Simulation summary

[r2SCAN] V12Ga3Si (Pmmm): logarithmic derivative of the magnetic moment with respect to volume = 7.14, B = 157 GPa
[r2SCAN] La2CoIr3P4 (P-4m2): logarithmic derivative of the magnetic moment with respect to volume = 1.82, B = 165 GPa
[r2SCAN] ScCoGe (Pnma): logarithmic derivative of the magnetic moment with respect to volume = 3.93, B = 115 GPa
[r2SCAN] NbNi9Al2 (P4/mmm): logarithmic derivative of the magnetic moment with respect to volume = 1.20, B = 212 GPa
[r2SCAN] HoCoSn (Pnma) (remark: 4f moments left out): logarithmic derivative of the magnetic moment with respect to volume = 1.21, B = 78.0 GPa
[r2SCAN] TiRu3O8 (Immm): logarithmic derivative of the magnetic moment with respect to volume = 1.06, B = 255 GPa
[r2SCAN] Zr2TiAuN (P4/mmm): logarithmic derivative of the magnetic moment with respect to volume = 1.52, B = 173 GPa
[r2SCAN] Ba5Ag (P4/mmm): logarithmic derivative of the magnetic moment with respect to volume = 0.02, B = 11.0 GPa